crystal, space group, system, functional, remark, result
K3PaSn2S6, C2/m, W(Pa), hybrid DFT (HSE06), -, transition level above valence band (+1/0) 0.71 eV; transition level below conduction band (+1/0) 1.35 eV; transition level above valence band (0/-1) 0.96 eV; transition level below conduction band (0/-1) 1.10 eV; transition level above valence band (-1/-2) 1.27 eV; transition level below conduction band (-1/-2) 0.79 eV
wurtzite ZnO, P63mc, O vacancy, r²SCAN with HSE06 band edges, further charges may be stable, transition level above valence band (+2/0) 1.50 eV; transition level below conduction band (+2/0) 1.03 eV
O0.6667Zr0.3333 glass, -, "holes trapped by the film itself, site average", DFT (r2SCAN), the same calculation in HSE06 failed its lab check; a learned potential made the glass, transition level above valence band (+2/+1) 0.71 eV; transition level above valence band (+1/0) 0.29 eV; transition level above valence band (+2/0) 0.50 eV
BaP10, Cmc21, "Si(P), Wyckoff position 4a (0, 0.41, 0.22)", r²SCAN with HSE06 band edges, further charges may be stable, transition level above valence band (+1/0) 0.70 eV; transition level below conduction band (+1/0) 1.24 eV; transition level above valence band (0/-1) 0.94 eV; transition level below conduction band (0/-1) 1.00 eV
CaHfSiO5, C2/c, "Va(O), crystallographic site 4e, x/a = 0, y/b = 0.09, z/c = 0.25", r²SCAN with HSE06 band edges, further charges may be stable, transition level above valence band (+2/+1) 4.01 eV; transition level below conduction band (+2/+1) 2.70 eV; transition level above valence band (+1/0) 5.14 eV; transition level below conduction band (+1/0) 1.57 eV; transition level above valence band (0/-1) 6.05 eV; transition level below conduction band (0/-1) 0.66 eV
K6Si2O7, P21/c, "Tb(K), crystallographic site 4e, x/a = 0.29, y/b = 0.53, z/c = 0.05", hybrid DFT (HSE06), further charges may be stable; 4f levels left out, transition level above valence band (+2/+1) 4.57 eV; transition level below conduction band (+2/+1) 0.68 eV
Tl2TeO3, P21/c, Sb(Te), DD-RSH-CAM, -, transition level above valence band (+1/-1) 1.64 eV; transition level below conduction band (+1/-1) 1.91 eV
CdGaPS, R3m, Va(Ga), hybrid DFT (HSE06), -, transition level above valence band (+3/+1) 0.66 eV; transition level below conduction band (+3/+1) 1.46 eV; transition level above valence band (+1/-2) 1.38 eV; transition level below conduction band (+1/-2) 0.75 eV; transition level above valence band (-2/-3) 1.61 eV; transition level below conduction band (-2/-3) 0.52 eV
O0.6667Te0.3333 glass, -, "N(O), site average", hybrid DFT (HSE06), this method failed its lab check; a learned potential made the glass, transition level above valence band (+1/0) 2.07 eV; transition level below conduction band (+1/0) 1.85 eV; transition level above valence band (0/-1) 1.04 eV; transition level below conduction band (0/-1) 2.88 eV; transition level above valence band (+1/-1) 1.55 eV; transition level below conduction band (+1/-1) 2.37 eV
β-Ga2O3, -, Mg(Ga)-Fe(Ga) pair, hybrid DFT (HSE06), -, transition level above valence band (+1/0) 0.65 eV; transition level below conduction band (+1/0) 3.53 eV; transition level above valence band (0/-1) 1.19 eV; transition level below conduction band (0/-1) 3.00 eV
smirnite (Bi2O2(TeO3)), -, Sb(Te), hybrid DFT (HSE06), -, transition level above valence band (+1/-1) 1.16 eV; transition level below conduction band (+1/-1) 1.98 eV
Cu2InAlS4, I-42m, Mg on Cu's site, hybrid DFT (HSE06), -, transition level above valence band (+1/0) 1.73 eV; transition level below conduction band (+1/0) 0.03 eV
Ba2Bi2O5, P21/c, Bi vacancy, hybrid DFT (HSE06), -, transition level above valence band (+3/+2) 0.33 eV; transition level below conduction band (+3/+2) 2.67 eV; transition level above valence band (+2/+1) 0.49 eV; transition level below conduction band (+2/+1) 2.51 eV; transition level above valence band (+1/0) 0.66 eV; transition level below conduction band (+1/0) 2.35 eV
amorphous GeO2, -, "N on O's site, mean over sites", DFT (r2SCAN), the same calculation in HSE06 failed its lab check; a learned potential made the glass, transition level above valence band (+1/0) 0.57 eV; transition level above valence band (0/-1) 2.27 eV
CaMg(AsO4)F, C2/c, "N(O), crystallographic site 8f, atomic coordinates (0.11, 0.22, 0.62)", hybrid DFT (HSE06), -, transition level above valence band (+1/0) 1.62 eV; transition level below conduction band (+1/0) 4.70 eV; transition level above valence band (0/-1) 2.90 eV; transition level below conduction band (0/-1) 3.42 eV
K2AgAs3Se6, P21/c, "Ge on As's site, site 4e at 0.39 0.17 0.51", hybrid DFT (HSE06), -, transition level above valence band (+1/0) 0.41 eV; transition level below conduction band (+1/0) 1.73 eV; transition level above valence band (0/-1) 0.76 eV; transition level below conduction band (0/-1) 1.38 eV
ScVO2(SeO3)2, P21/c, Sc(i), r²SCAN with HSE06 band edges, further charges may be stable, transition level above valence band (+3/+1) 2.02 eV; transition level below conduction band (+3/+1) 1.94 eV; transition level above valence band (+1/0) 2.36 eV; transition level below conduction band (+1/0) 1.59 eV
La3ONS2, C2/m, "Va(La), Wyckoff 4i, at 0.2 0 0.67 in direct coordinates", DD-RSH-CAM, -, transition level above valence band (+3/+2) 0.81 eV; transition level below conduction band (+3/+2) 2.60 eV; transition level above valence band (+2/+1) 1.26 eV; transition level below conduction band (+2/+1) 2.15 eV; transition level above valence band (+1/0) 1.46 eV; transition level below conduction band (+1/0) 1.96 eV
WS2, P-6m2, "W(S), Wyckoff site 2h, x = 1/3, y = 2/3, z = 0.08", r²SCAN+rVV10 with HSE06 band edges, -, transition level above valence band (+1/0) 0.80 eV; transition level below conduction band (+1/0) 0.88 eV
Lu6WO12, R-3, "F(O), crystallographic site 18f, atomic coordinates (0.03, 0.22, 0.4)", hybrid DFT (HSE06), -, transition level above valence band (+1/0) 3.37 eV; transition level below conduction band (+1/0) 0.94 eV
Ruddlesden-Popper Ba2ZrO4, I4/mmm, Nb(Zr), DD-RSH-CAM, -, transition level above valence band (+1/0) 4.44 eV; transition level below conduction band (+1/0) 1.50 eV
Al2Ge2O7, C2/c, "F(O), crystallographic site 4e, x/a = 0, y/b = 0.67, z/c = 0.25", r²SCAN with HSE06 band edges, -, transition level above valence band (+1/-1) 3.86 eV; transition level below conduction band (+1/-1) 1.76 eV
Ge(SO3)2, P21/c, Cu(i), r²SCAN with HSE06 band edges, further charges may be stable, transition level above valence band (+2/+1) 1.27 eV; transition level below conduction band (+2/+1) 3.80 eV; transition level above valence band (+1/-1) 4.06 eV; transition level below conduction band (+1/-1) 1.00 eV
WO2Cl2, Pmc21, vanadium substitutional on W, hybrid DFT (HSE06), further charges may be stable, transition level above valence band (+1/-1) 1.39 eV; transition level below conduction band (+1/-1) 1.81 eV